Simulation summary

InP2S6 (space group R3) / r2SCAN+rVV10 / phonon contribution to the Helmholtz free energy (T = 50 K): 45 meV atom⁻¹ / phonon contribution to the Helmholtz free energy (T = 100 K): 42 meV atom⁻¹ / phonon contribution to the Helmholtz free energy (T = 200 K): 26 meV atom⁻¹ / phonon contribution to the Helmholtz free energy (T = 298 K): 0.0 meV atom⁻¹ / phonon contribution to the Helmholtz free energy (T = 600 K): -117 meV atom⁻¹ / phonon contribution to the Helmholtz free energy (T = 1000 K): -331 meV atom⁻¹
InAlP (In fraction 0.875)/In0.8125Al0.0625Ga0.125As0.5P0.5, (001) orientation, at the in-plane lattice constant of In0.875Al0.125P / HSE06 with spin–orbit coupling / conduction band lineup (In0.8125Al0.0625Ga0.125As0.5P0.5 measured from In0.875Al0.125P): -0.291 eV / valence band lineup (In0.875Al0.125P measured from In0.8125Al0.0625Ga0.125As0.5P0.5): -0.332 eV / theoretical energy gap of In0.875Al0.125P: 1.667 eV / theoretical energy gap of In0.8125Al0.0625Ga0.125As0.5P0.5: 1.045 eV
gold(I) bromide (AuBr) (space group P4_2/ncm), 300 K / r2SCAN+rVV10 / lattice thermal conductivity: 0.82 W/m-K / isotopically pure lattice thermal conductivity: 0.82 W/m-K / κ_ph with boundary scattering for 100 nm grains: 0.75 W/m-K / lattice contribution to the thermal diffusivity: 0.55 mm²/s / isochoric volumetric heat capacity: 1.48 MJ/(m³ K) / C_v-weighted anharmonic phonon linewidth as % of frequency: 5.2
V2Ni2EuO8 (space group R-3) / r2SCAN+U / Ni quadrupolar coupling constant C_Q (absolute value): 1.11 MHz / max. NQR freq. (Ni): 0.556 MHz / V_zz(V): -0.054 ×10²¹ V/m² / η of the EFG at V: 0.02 / V quadrupolar coupling constant C_Q (absolute value): 0.067 MHz / max. NQR freq. (V): 0.014 MHz
LaCO (space group C2/m) / r2SCAN+rVV10 / crystallographic density D_x: 5.41 g cm⁻³ / E_compound − E_competing phases: 49 meV atom⁻¹ / atomization energy per atom: 7.08 eV/atom
ZnMg2TeO6 (space group R3) / HSE06 / theoretical bandgap energy: 4.17 eV
Si2STe3 (space group Cm) / r2SCAN+rVV10 / theoretical bandgap energy: 0.88 eV
PbSnTe2 (space group R3m), holes / r2SCAN with spin–orbit coupling (remark: The undoped crystal's own electrons and holes change the coefficient by 10 μV/K or more up to 10¹⁹ per cm³ at 300 K, up to 10²⁰ at 600 K and up to 10²⁰ at 900 K, and the second set's often at heavier doping and lower temperature too. Those values, of which some even have their sign reversed, hang on the gap, and on giving electrons and holes the same relaxation time. r2SCAN usually makes a gap too narrow. HSE06 gives these bands a gap of 0.16 eV) / thermopower at 300 K for a doping level of 1e+19 cm⁻³: 124 μV/K / thermopower at 300 K for a doping level of 1e+20 cm⁻³: 98 μV/K / thermopower at 300 K for a doping level of 1e+21 cm⁻³: 24 μV/K
GaZnSc4O (space group Cmcm) / r2SCAN / Ga quadrupolar coupling constant C_Q (absolute value): 3.64 MHz / max. NQR freq. (Ga): 1.83 MHz / V_zz(O): 3.85 ×10²¹ V/m² / η of the EFG at O: 0.00 / O quadrupolar coupling constant C_Q (absolute value): 2.38 MHz / max. NQR freq. (O): 0.714 MHz
AlBa3HO4 (space group Pnma) / HSE06 / theoretical min. direct gap: 5.31 eV / theoretical energy gap including spin-orbit interaction: 5.31 eV
LaNaSe2 (space group R-3m) / r2SCAN+rVV10 shifted to the HSE06 gap / static index of refraction (electronic only): 2.35 / electronic contribution to the dielectric constant: 5.51 / n at 589 nm: 2.51 / Δn(λ → ∞): 0.125 / birefringence at 589 nm: 0.156 / ν_d: 10
SrMg2Y (space group Fm-3m) / TPSS / theoretical bandgap energy: 0.00 eV
CdCu2ZnO4 (space group Cmmm) / SevenNet-0 (machine-learned potential) / wavenumber of the lowest-lying optical phonon at the Brillouin zone centre (negative if imaginary): -289.1 cm^-1
La2InTe (space group Cmcm) / r2SCAN / magnetization M: 0.00 μB per atom
CrCu4S4 (space group I-42m) / r2SCAN / worst-axis ρ_0λ: 144 ×10⁻¹⁶ Ω m² / current spin polarization: 100 %
SnPd6Mo (space group P4/mmm) / r2SCAN / interband ε_2 at 0.5 eV: 57 / interband ε_2 at 0.75 eV: 48 / interband ε_2 at 1 eV: 55 / interband ε_2 at 1.25 eV: 40 / interband ε_2 at 1.5 eV: 37 / interband ε_2 at 2 eV: 38